With PBEsol, we obtain for In₄Au (Ccce) a cell volume of 484.4 Å³ and a number of atoms in the cell of 20.
With r2SCAN+SOC, we obtain for CuPdZr (I4mm) a cell volume (6 atoms) of 97.78 Å³.
Calculations on Zn₃P₂ (Pn3̄m) with PBE+D3 yield a cell volume (10 atoms) of 180.4 Å³ and a volume per atom of 18.04 Å³.
Calculations on LaIrPdSn2 (P4/nmm) with r2SCAN yield a cell volume (Z = 2) of 224.4 Å³.
Calculations on Ni₃Ge₂ (Pmma) with MACE-MPA-0 (machine-learned potential) yield a cell volume of 129.7 Å³ and a number of formula units Z of 2.
Calculations on Sr₅BaN₃H₃ (P31m) with PBEsol yield a cell volume (12 atoms) of 233.6 Å³.
With r2SCAN, we obtain for Al₂Ga₃N₃P₂ (Cm) a cell volume of 283.7 Å³ and a number of formula units Z of 2.
Calculations on TiZrHf₂S₄Se₄ (C2/m) with rVV10 yield a cell volume of 567.2 Å³ and a number of atoms in the cell of 24.
With r2SCAN+rVV10, we obtain for Be₄RhLaSi₂ (P4/mmm) a cell volume of 116.0 Å³ and a number of atoms in the cell of 8.
With r2SCAN+rVV10, we obtain for PdSr₂LiH₅ (Pmmm) a cell volume of 111.0 Å³ and a number of atoms in the cell of 9.
With r2SCAN, we obtain for Al₃FeTm₂ (P6₃/mmc) a cell volume of 223.7 Å³ and a number of atoms in the cell of 12.
With r2SCAN, we obtain for Ir₂GdB₂ (Fddd) a cell volume of 587.2 Å³ and a number of formula units Z of 8.
With MACE-MPA-0 (machine-learned potential), we obtain for GeSi₄C₅ (I4̄) a cell volume of 217.4 Å³ and a number of atoms in the cell of 20.
Calculations on NbTaN₂ (P6̄) with r2SCAN+rVV10+SOC yield a cell volume (12 atoms) of 136.3 Å³.
With PBE0, we obtain for HfAg₂BeTe₃Se (P1) a cell volume (Z = 1) of 229.3 Å³ and a volume per atom of 28.67 Å³.
Calculations on Hg₄CdSeTe₄ (Imm2) with optB88-vdW yield a cell volume of 679.7 Å³ and a number of formula units Z of 2.